| Formula | Space group | Case | Functional | Volume [Å3/atom] |
|---|---|---|---|---|
| Ti2VO5 | Cm | - | r²SCAN+U | 11.6 |
| orthorhombic Ga$_{4}$PtIrSr$_{2}$ | #38 | - | r2SCAN | 21.6 |
| orthorhombic HfMg$_{14}$Sb | #38 | - | r2SCAN | 22.3 |
| Au2CuSiTe4 | I-4 | - | PBEsol | 27.5 |
| ZrTiMn11 | Cm | - | r2SCAN | 15.2 |
| trigonal Y$_{3}$SbTe$_{2}$ | #164 | - | LDA | 27.6 |
| orthorhombic HgCdS$_{2}$ | #33 | biaxial ε$_{∥}$ = -1.5%, (001) plane | PBEsol | 24.6 |
| Al2NP | P3m1 | at 2.5 GPa | PBEsol | 14.6 |
| trigonal Al$_{2}$Ga$_{2}$NP$_{3}$ | #156 | - | PBEsol | 17.7 |
| monoclinic Cr$_{4}$Si$_{2}$O$_{7}$Cl$_{2}$ | #7 | - | r²SCAN+U | 14.2 |
| monoclinic Cu$_{4}$Mg$_{5}$ | #12 | - | r2SCAN | 16.0 |
| CsCl-type AlSc | - | - | HSE06 | 19.1 |
| triclinic BiLa$_{4}$SbO$_{10}$ | #2 | spin polarisation off | r²SCAN+rVV10 | 14.7 |
| tetragonal Ga$_{2}$Co | #123 | - | LDA | 14.0 |
| triclinic CdLi$_{2}$SiSeS$_{2}$Te | #1 | - | PBEsol | 23.0 |
| tetragonal Pr$_{2}$PbSe$_{4}$ | #122 | - | r²SCAN+rVV10 | 26.4 |
| monoclinic HgPb$_{2}$MgTe$_{4}$ | #6 | - | PET-OMat-S (machine-learned potential) | 37.5 |
| orthorhombic Y$_{6}$GeSe$_{4}$ | #63 | - | r²SCAN+rVV10 | 24.6 |
| tetragonal Ni$_{9}$GeSb$_{2}$ | #123 | ε_[001] = -2%, uniaxial | HSE06 | 11.9 |
| monoclinic GaSn$_{2}$CuO$_{4}$ | #12 | - | PBEsol | 13.8 |
| VGeAs | I4mm | - | r2SCAN | 14.7 |
| Mn2FeNi | Pmm2 | - | MACE-MPA-0 (machine-learned potential) | 10.9 |
| monoclinic AuNi$_{2}$AgCs$_{4}$O$_{8}$ | #8 | - | r²SCAN+U | 23.2 |
| trigonal Al$_{2}$Ga$_{3}$La | #164 | - | MACE-MPA-0 (machine-learned potential) | 20.4 |
| Tl2SrUSe4 | P2/m | - | r²SCAN+rVV10 | 30.6 |
| Y10In3Bi3 | P-62m | - | r2SCAN | 29.3 |
| cubic AmSe | #225 | - | r²SCAN+rVV10 | 27.0 |
| monoclinic Cu$_{5}$Se$_{3}$ | #4 | - | r²SCAN+rVV10 | 16.7 |
| orthorhombic Ru$_{5}$Cu$_{3}$Ni | #44 | biaxial ε$_{∥}$ = +0.5%, (001) plane | PBEsol | 12.5 |
| CdTlCl | P4/nmm | - | LDA | 26.6 |
| Sr2LaPaBi4 | P2/m | - | r²SCAN+rVV10 | 36.2 |
| SrZnAl3 | I-4m2 | - | r2SCAN | 21.5 |